Simulation summary

tetragonal PdO (space group P4$_2$/mmc) / DFT (r2SCAN) / electron occupation of the 4d subshell per palladium atom: 8.6 / band center ε_4d − E$_F$ of occupied Pd states: -2.90 eV / electron occupation of the 2p subshell per oxygen atom: 4.9 / band center ε_2p − E$_F$ of occupied O states: -5.60 eV
cubic CsClO$_4$ / DFT (r2SCAN) / electron occupation of the 5p subshell per cesium atom: 6.0 / occupied Cs 5p band center relative to the valence band maximum: -5.43 eV / electron occupation of the 3p subshell per chlorine atom: 1.4 / occupied Cl 3p band center relative to the valence band maximum: -6.96 eV / electron occupation of the 2p subshell per oxygen atom: 4.7 / occupied O 2p band center relative to the valence band maximum: -2.49 eV
C9H14N4O3 (space group Pc) / r2SCAN+rVV10 / electron occupation of the 2p subshell per nitrogen atom: 3.2 / occupied N 2p band center relative to the valence band maximum: -4.81 eV
monoclinic Ag$_3$FeV$_2$O$_8$ (space group C2/c) / r2SCAN+U / electron occupation of the 4d subshell per silver atom: 9.9 / occupied Ag 4d band center relative to the valence band maximum: -1.75 eV / electron occupation of the 3d subshell per iron atom: 5.6 / occupied Fe 3d band center relative to the valence band maximum: -6.42 eV / electron occupation of the 3d subshell per vanadium atom: 2.9 / occupied V 3d band center relative to the valence band maximum: -4.05 eV